Computed values

When amorphous SiO2/largely crystalline HfO2 with a layer of Hg oxide at 3.6×10¹⁴ cations/cm² is calculated with r²SCAN (remark: a learned potential made the glass; this method failed its lab check), the threshold shift is -0.625 V, the added thickness is 1.334 Å and the energy per cation from its crystalline oxide is -0.115 eV.